GFN1-xTB (tight binding) predicts that the Hf-Ir compound HfIr7 (Fm-3m, #225) has a unit cell volume (32 atoms) of 523.2 Å³ and a volume per atom of 16.35 Å³.

DFT-PBEsol gives Al4N3P (P-43m) a unit-cell volume of 100.9 Å³ and a number of formula units Z of 1.

r²SCAN+rVV10 gives In2Te2Se (Cc, #9) a cell volume V (20 atoms) of 680.8 Å³ and a volume per atom of 34.04 Å³.

PET-MAD-S 1.6 (machine-learned potential) gives SnO2 (tin oxide) (P6_222, #180) a cell volume V of 202.7 Å³ and a number of atoms in the cell of 9.

DFT (LDA) predicts that Sc4FeCoSi2Ge2 (Cm, #8) has a cell volume V (Z = 2) of 311.8 Å³ and a volume per atom of 15.59 Å³.

DFT-PBEsol gives MgHgF2 (R-3m) a volume of the conventional unit cell (hexagonal axes) of 211.0 Å³, a number of atoms in the cell of 12 and a volume per atom of 17.59 Å³.

DFT-PBEsol predicts that AgSn2Se3 (silver tin selenide) (Immm, #71) has a cell volume V of 282.9 Å³, a number of formula units Z of 2 and a volume per atom of 23.57 Å³.

SevenNet-l3i5+D3(BJ) (machine-learned potential) predicts that BaPbTi2O6 (barium lead titanium oxide) (R3m, #160) has a cell volume (hexagonal axes) of 384.7 Å³, a number of formula units Z of 3 and a volume per atom of 12.82 Å³.